formula, space group, system, theory, remark, result
LaTh3As4, Cmmm, -, r2SCAN+rVV10, -, states at the Fermi level 0.51 per eV per atom
BiInSb2Se6, Cm, "sheet, 1 layer", r2SCAN+D3(BJ), doubtful, surface electron affinity 4.60 eV
Na2Yb9Sn3O4, "Cmmm, No. 65", -, r2SCAN+rVV10, -, formation energy -1.79 eV/atom
Sc4Ru2PdCu, "R-3m, No. 166", -, r2SCAN meta-GGA, -, elastic constant (C11) 203 GPa; elastic constant (C12) 99.2 GPa; elastic constant (C13) 94.4 GPa; elastic constant (C33) 208 GPa; elastic constant (C44) 48.0 GPa; elastic constant (C14) -7.1 GPa
CsHgScCl6, "P312, No. 149", -, r2SCAN+rVV10, -, energy above hull 59 meV/atom; cohesive energy 3.43 eV/atom; density 3.29 g/cm³; formation energy with spin-orbit coupling -1.911 eV/atom
ZrAlGa2, P4/mmm, -, HSE06 hybrid DFT, -, volume 17.1 Å³/atom
wurtzite InP, "P63mc, No. 186", substitutional O impurity at the P site (OP), r2SCAN+rVV10 with HSE06 band edges, -, zero phonon line (hole capture at charge 0) 1.04 eV; relaxation energy (hole capture at charge 0) 0.15 eV; mean phonon energy (hole capture at charge 0) 27 meV; lower bound on the Huang Rhys factor (hole capture at charge 0) 5.5; classical barrier to nonradiative capture (hole capture at charge 0) 1.35 eV; emission peak if radiative (hole capture at charge 0) 0.89 eV
CaLaPd2Pt6B2, P6/mmm, -, r2SCAN meta-GGA, -, field gradient Vzz (B) -0.44 ×10²¹ V/m²; field gradient's asymmetry (B) 0.00